Computed values

With r2SCANh, we obtain for HfWO5 (P-1) a calculated band gap Eg of 4.21 eV. Calculations on Hf2Ni4ZnIn (P-3m1, #164) with r²SCAN yield a number of 5s electrons per indium atom in filled states of 1.2, a DOS-weighted average of E − EF over occupied In 5s states of -6.69 eV, a number of 5p electrons per indium atom in filled states of 2.6 and a DOS-weighted average of E − EF over occupied In 5p states of -3.24 eV. Calculations on a N(Ga) center in GaAl2N3 (Cm, #8) (2a position with (x, y, z) = (0, 0, 0)) with r2SCAN with HSE06 band edges yield a FWHM at 300 K of the luminescence from electron capture by a centre of charge +1 of 0.58 eV. Calculations on CrIrCl6 (C2, #5) with r2SCAN+U+rVV10 yield a minimum Cr–Cl interatomic distance of 2.35 Å and a minimum Ir–Cl interatomic distance of 2.35 Å.